Ba1 F6 V2 (P63/mmc); r2SCAN+U; mass density: 4.17 g cm⁻³
calcium dichloride (Fm-3m); LDA (remark: without LO-TO splitting); ω_max(Γ): 206 cm-1